Calculated properties

PtPd6Ti2 (#12)
functional: DFT-r2SCAN
interband imaginary permittivity ε″ at 3 eV: 22
interband imaginary permittivity ε″ at 5 eV: 5.7